[HSE] KNaBa2Br6 (R3): volume of the conventional unit cell (hexagonal axes) = 1209 Å³, number of formula units Z = 3
[r²SCAN] AcCuSn (P6_3/mmc): volume of the conventional unit cell = 328.8 Å³, number of atoms in the cell = 12, volume per atom = 27.40 Å³
[GGA-PBE] PdPb2 (I4/mcm): volume of the conventional unit cell (12 atoms) = 292.5 Å³, volume per atom = 24.38 Å³
[RPBE] L10 PtPd (P4/mmm): volume of the conventional unit cell (2 atoms) = 31.47 Å³
[GFN1-xTB (tight binding)] AlB3N3P (P3m1): volume of the conventional unit cell (Z = 1) = 69.07 Å³
[r²SCAN] V2N3 (Pnma): volume of the conventional unit cell = 164.4 Å³, number of atoms in the cell = 20
[vdW-DF-cx] wurtzite boron nitride: volume of the conventional unit cell = 23.80 Å³, number of formula units Z = 2
[r²SCAN] double perovskite barium gadolinium niobate (I4/m): volume of the conventional unit cell (Z = 2) = 307.4 Å³
[OFR2] Mg2AuAg (I-4m2): volume of the conventional unit cell = 137.5 Å³, number of atoms in the cell = 8
[r²SCAN] VMnIr2 (P4/mmm): volume of the conventional unit cell = 54.32 Å³, number of formula units Z = 1
[r²SCAN] W3Zn2CdGe6 (Fmmm): volume of the conventional unit cell (48 atoms) = 768.1 Å³, volume per atom = 16.00 Å³
[r2SCAN+rVV10] Zr2Te4O11Br2 (P-1): volume of the conventional unit cell (Z = 2) = 662.0 Å³, volume per atom = 17.42 Å³
[r²SCAN] Ti2GaN (P6_3/mmc): volume of the conventional unit cell = 103.1 Å³, number of atoms in the cell = 8, volume per atom = 12.89 Å³
[GGA-PBE] ordered CdS0.6Se0.4 (R3m): volume of the conventional unit cell (hexagonal axes, 30 atoms) = 828.5 Å³
[r2SCAN+rVV10] monoclinic zinc diarsenide: volume of the conventional unit cell (Z = 8) = 550.3 Å³
[r2SCAN+D3(BJ)-ATM] BaSr3N4Cl2 (P1): volume of the conventional unit cell (10 atoms) = 205.5 Å³
[r²SCAN] PtAu2Al6 (P-3m1): volume of the conventional unit cell = 159.9 Å³, number of atoms in the cell = 9
[r²SCAN] RbLiSe (P4/nmm): volume of the conventional unit cell (6 atoms) = 159.7 Å³
[r²SCAN] InIrO (P2_1/c): volume of the conventional unit cell (72 atoms) = 1039 Å³
[r²SCAN] TaNb3RuN5 (P3m1): volume of the conventional unit cell (10 atoms) = 107.8 Å³
[r2SCAN0] BaSiF6 (barium fluosilicate) (R-3m): volume of the conventional unit cell (hexagonal axes) = 309.1 Å³, number of formula units Z = 3
[LDA] InSnSb (P3m1): volume of the conventional unit cell (Z = 1) = 83.53 Å³
[r2SCAN+SOC] Ti3MoPb2 (Cmmm): volume of the conventional unit cell (Z = 2) = 221.6 Å³, volume per atom = 18.46 Å³
[SevenNet-l3i5 (machine-learned potential)] Sr2IrO4 (distrontium iridium tetroxide) (I4/mmm): volume of the conventional unit cell = 199.7 Å³, number of formula units Z = 2, volume per atom = 14.26 Å³
[PET-OMat-S (machine-learned potential)] YNi4Sn6 (I-42m): volume of the conventional unit cell (Z = 2) = 437.0 Å³
[r2SCAN+U] BaNi2F6 (Pnma): volume of the conventional unit cell = 500.8 Å³, number of atoms in the cell = 36
[HSE] BaPtTeO6 (P312): volume of the conventional unit cell (9 atoms) = 138.2 Å³
[r2SCAN+rVV10] Sn3Se5 (Pnma): volume of the conventional unit cell = 928.0 Å³, number of formula units Z = 4
[SCAN] Cu2AuIn (F-43m): volume of the conventional unit cell (Z = 4) = 245.4 Å³
[r²SCAN] CuCrO(PO4) (C2/c): volume of the conventional unit cell = 345.3 Å³, number of formula units Z = 4
[PET-OMat-S (machine-learned potential)] InAlPAs (Pmm2): volume of the conventional unit cell (8 atoms) = 199.1 Å³
[PET-OMat-S (machine-learned potential)] Sc4IrAu (P4/mmm): volume of the conventional unit cell = 124.7 Å³, number of atoms in the cell = 6, volume per atom = 20.78 Å³